Calculated properties

formula  symmetry  case  method  remark  phonon resistivity ρ<sub>ph</sub> perpendicular to c at T = 300 K [uOhm cm]  phonon-limited resistivity along the c axis at 300 K [uOhm cm]  total EPC strength λ  electronic mean free path at T = 300 K [nm]
Mg-Sr-Al compound MgSr<sub>2</sub>Al<sub>7</sub>  P-4m2  in the MgLa<sub>2</sub>Al<sub>7</sub> lattice  GGA-PBEsol  -  13.92  48.02  0.240  14.79
barium strontium gold germanide (BaSrAuGe)  R3m  in the BaSrCuGe lattice  r²SCAN  -  35.53  147.4  0.337  5.906
HfZrMoN3  P-6m2  -  r²SCAN  doubtful  164.9  239.5  1.793  1.094
LaNiAl3  I4mm  -  r²SCAN  -  21.37  27.75  0.418  6.544
Y-Ni-Al compound Y<sub>3</sub>NiAl<sub>5</sub>  P-62m  -  r²SCAN  -  22.76  29.26  0.196  11.15
strontium platinum gallium silicide (SrPtGa<sub>2</sub>Si)  I4mm  in the SrPtAl<sub>2</sub>Si lattice  r²SCAN  -  17.68  20.20  0.482  7.638